{"formula": "W4CoSi", "sg": "P4/mcc, #124", "case": "element: Si", "xc": "r2SCAN meta-GGA", "surface energy for the energetically favored orientation and termination [J m⁻²]": 2.09, "work function of the most stable termination of the lowest-energy surface [eV]": 4.29, "silicon share of the lowest-energy facet viewed down the surface normal [%]": 53}
{"formula": "ScNbSi", "sg": "P4/nmm", "xc": "r2SCAN meta-GGA", "surface energy for the energetically favored orientation and termination [J m⁻²]": 1.17, "work function of the most stable termination of the lowest-energy surface [eV]": 2.71}